Simulation summary

Task: estimate the r²SCAN result for Co4CuPt3Ni6 in P1.
Answer: cell volume V (14 atoms) 166.1 Å³

Q: What does rVV10 give for SnPtS3Se in Cm, #8?
A: The cell volume V (12 atoms) is 271.9 Å³.

Q: What does HSE give for Al5GaSi6P6 in Cm, #8?
A: The cell volume V is 736.0 Å³ and the number of atoms in the cell is 36.

Task: estimate the SevenNet-0 (machine-learned potential) result for WSiC2 in P-4m2, #115.
Answer: cell volume V 46.07 Å³ and number of formula units Z 1